Simulation summary

BaZnAsF in P4/nmm was studied in MS0, where its unit cell volume (Z = 2) equals 171.3 Å³ and its volume per atom equals 21.42 Å³.
Within rev-vdW-DF2, Ga2B2N3P in R3m, rhombohedral is found to have a unit cell volume (hexagonal axes) of 247.6 Å³ and a number of formula units Z of 3.
CaMg3O8 in R-3 was studied in HSE06 hybrid DFT, where its unit cell volume (hexagonal axes, Z = 3) equals 367.6 Å³ and its volume per atom equals 10.21 Å³.
Sn2CdMgBa4 in R-3m, rhombohedral was studied in r2SCAN meta-GGA, where its unit cell volume (hexagonal axes) equals 923.7 Å³ and its number of atoms in the cell equals 24.